Calculated properties

When FeCuO$_{3}$ (R$\bar{3}$) is calculated with HSE06, the birefringence at 193 nm on HSE06's bands is 0.073 and the refractive index at 193 nm on HSE06's bands is 1.70.